DFT (r2SCAN) predicts that HoCuZn2O4 in P-3m1 has a cell volume V of 106.2 Å³, a number of atoms in the cell of 8 and a volume per atom of 13.28 Å³.

PET-OMat-S (machine-learned potential) gives LaCuAl3 in I4mm, tetragonal a cell volume V of 197.5 Å³ and a number of atoms in the cell of 10.

DFT (PBEsol) predicts that Sc2TiNbAg4 in Pmm2 has a cell volume V (Z = 1) of 141.9 Å³.

optB88-vdW gives InAl5P4As2 in P3m1, trigonal a cell volume V (Z = 1) of 271.1 Å³ and a volume per atom of 22.59 Å³.

DFT (r2SCAN) gives Ca3NiCu in P21/m, monoclinic a cell volume V of 253.3 Å³, a number of atoms in the cell of 10 and a volume per atom of 25.33 Å³.

PET-MAD-S 1.6+D3(BJ) (machine-learned potential) gives ordered In0.5Al0.5Sb0.5As0.5 in P3m1, trigonal a cell volume V (4 atoms) of 113.9 Å³.

DFT (r2SCAN) gives MgCe2Ni2 in P4/mbm, tetragonal a cell volume V (10 atoms) of 202.4 Å³.

MACE-MPA-0 (machine-learned potential) predicts that CdBiS2I in C2/m, monoclinic has a cell volume V of 568.1 Å³ and a number of atoms in the cell of 20.

r²SCAN+rVV10 gives PtGeTe4 in C2/m a cell volume V of 312.8 Å³, a number of atoms in the cell of 12 and a volume per atom of 26.07 Å³.

DFT (r2SCAN) gives LuZn3GaO6 in R3m, rhombohedral a cell volume V (hexagonal axes) of 394.3 Å³ and a number of atoms in the cell of 33.

DFT (r2SCAN) predicts that ordered Mg0.2Hg0.2Zn0.6S in R3m, rhombohedral has a cell volume V (hexagonal axes, 30 atoms) of 641.5 Å³.

HSE06+D3 predicts that HfGeBr6 in R-3, rhombohedral has a cell volume V (hexagonal axes) of 688.6 Å³ and a number of atoms in the cell of 24.

GFN1-xTB (tight binding) gives Al5NP4 in R3m, rhombohedral a cell volume V (hexagonal axes, Z = 3) of 594.4 Å³ and a volume per atom of 19.81 Å³.

PBE+U predicts that Gd2NBr3 in P-1, triclinic has a cell volume V of 697.9 Å³ and a number of atoms in the cell of 24.

r²SCAN+U predicts that CaFeO2Br in C2/m, monoclinic has a cell volume V of 345.4 Å³, a number of atoms in the cell of 20 and a volume per atom of 17.27 Å³.

rigid-ion Morse (force field) gives CaO (calcium oxide) a cell volume V (Z = 4) of 108.9 Å³.

DFT (PBEsol) gives Ru2Ni3Al3Si2 in Amm2, orthorhombic a cell volume V of 239.1 Å³, a number of atoms in the cell of 20 and a volume per atom of 11.95 Å³.

rev-vdW-DF2 predicts that orthorhombic chromium monoboride has a cell volume V of 66.16 Å³ and a number of formula units Z of 4.

SevenNet-l3i5 (machine-learned potential) predicts that Sr2ZnO3 in P-3m1, trigonal has a cell volume V (6 atoms) of 89.19 Å³.

r²SCAN+rVV10 gives Ag2S3 in Fdd2, orthorhombic a cell volume V of 892.8 Å³ and a number of atoms in the cell of 40.

r²SCAN+rVV10 gives Li2Mn(OH)6 in R3 a cell volume V (hexagonal axes) of 310.9 Å³ and a number of formula units Z of 3.

DFT (r2SCAN) gives ScNiGa3 in Pm-3m, cubic a cell volume V (5 atoms) of 88.15 Å³.

DFT (r2SCAN) predicts that AlB2-type erbium disilicide (remark: not the ground state) has a cell volume V (3 atoms) of 55.85 Å³.

hybrid DFT (HSE06) gives Cu2LaYS4 in I-4m2 a cell volume V of 331.8 Å³, a number of formula units Z of 2 and a volume per atom of 20.74 Å³.

DFT (r2SCAN) gives VCr3 in Immm a cell volume V (8 atoms) of 93.75 Å³.

DFT-LDA gives LiAgAl2Te4 in I-4, tetragonal a cell volume V (16 atoms) of 457.1 Å³ and a volume per atom of 28.57 Å³.

DFT (r2SCAN) predicts that Si6O5(PO4)5 in P1, triclinic has a cell volume V (36 atoms) of 439.9 Å³.

r²SCAN+rVV10 predicts that Na3TlBr4 in R-3m, rhombohedral has a cell volume V (hexagonal axes, Z = 3) of 671.3 Å³ and a volume per atom of 27.97 Å³.

DFT (r2SCAN) gives AlSb (aluminum antimonide) a cell volume V (Z = 4) of 235.8 Å³ and a volume per atom of 29.47 Å³.

DFT (r2SCAN) gives Y4Ge2N in I4/mmm a cell volume V (Z = 2) of 319.5 Å³.

DFT (r2SCAN) predicts that Mg6AuIn3 in P4/mmm, tetragonal has a cell volume V (Z = 1) of 218.3 Å³.

hybrid DFT (HSE06) gives KAg3ZrS4 in P-43m, cubic a cell volume V of 250.5 Å³ and a number of formula units Z of 1.